| formula | space group | theory | result |
|---|---|---|---|
| orthorhombic Al5Zn2Ba | Immm | PET-MAD-S 1.6 (machine-learned potential) | unit cell volume (Z = 2) 317.6 Å³ |
| monoclinic Sb2SeTe2 | C2/m | rev-vdW-DF2 | unit cell volume (Z = 4) 619.5 Å³ |
| CoTaTe2 | P21/c | r2SCAN+rVV10 | unit cell volume (Z = 4) 365.1 Å³ |
| rhombohedral WZn3O6 | R3 | r2SCAN meta-GGA | unit cell volume (hexagonal axes, 30 atoms) 322.2 Å³ |
| PbZnTe2 | P4/mmm | r2SCAN meta-GGA | unit cell volume 118.6 Å³; number of formula units Z 1 |
| rhombohedral Cd4KAs3 | R-3m | r2SCAN meta-GGA | unit cell volume (hexagonal axes) 634.1 Å³; number of formula units Z 3 |
| Cd2HgS2Se | P3m1 | PET-OMat-S (machine-learned potential) | unit cell volume 165.9 Å³; number of atoms in the cell 6; volume per atom 27.66 Å³ |
| monoclinic Al2GaIn2P3Sb2 | C2 | HSE06 hybrid DFT | unit cell volume 1028 Å³; number of formula units Z 4 |
| orthorhombic Cs2RuO4 (caesium ruthenate) | Pnma | r2SCAN meta-GGA | unit cell volume (Z = 4) 633.9 Å³ |
| orthorhombic Al4Ga4P5As3 | Pmm2 | SevenNet-0 (machine-learned potential) | unit cell volume 348.6 Å³; number of formula units Z 1 |
| wurtzite GaN | P63mc | DFT-LDA | unit cell volume (4 atoms) 44.89 Å³ |
| monoclinic GaAl2In3Sb3As3 | Cm | GGA-PBEsol | unit cell volume 685.6 Å³; number of atoms in the cell 24; volume per atom 28.57 Å³ |
| tetragonal Ag3Pt4W | I4/mmm | HSE06 hybrid DFT | unit cell volume (Z = 2) 255.5 Å³ |
| tetragonal Al4Ni2PtIr | I4mm | r2SCAN meta-GGA | unit cell volume (Z = 2) 207.8 Å³; volume per atom 12.98 Å³ |
| tetragonal PtPd3Ba2Sb4 | P-4m2 | r2SCAN meta-GGA | unit cell volume (10 atoms) 245.3 Å³ |
| cubic RhRuMnHf | F-43m | DFT-LDA | unit cell volume 232.5 Å³; number of atoms in the cell 16 |
| monoclinic LaPbO2F | P2_1/m | r2SCANh | unit cell volume (10 atoms) 197.6 Å³; volume per atom 19.76 Å³ |
| CuAu-ordered GaInSb2 | - | GGA-PBEsol | unit cell volume 126.2 Å³; number of atoms in the cell 4 |
| orthorhombic Pd3Cu3V2 | Fmmm | r2SCAN meta-GGA | unit cell volume 438.9 Å³; number of formula units Z 4 |
| triclinic C14H14BrFO | P1 | r2SCAN+rVV10 | unit cell volume (62 atoms) 584.0 Å³; volume per atom 9.420 Å³ |
| H4SnNBr3 | R3 | r2SCAN meta-GGA | unit cell volume (hexagonal axes) 613.4 Å³; number of atoms in the cell 27 |
| monoclinic InB2Al3P6 | Cm | PET-OMat-S (machine-learned potential) | unit cell volume 436.9 Å³; number of formula units Z 2; volume per atom 18.20 Å³ |
| trigonal Be5CdS4Te2 | P3m1 | HSE06 hybrid DFT | unit cell volume (12 atoms) 223.9 Å³ |
| zinc-blende ZnS | F-43m | DFT-LDA | unit cell volume (Z = 4) 151.6 Å³ |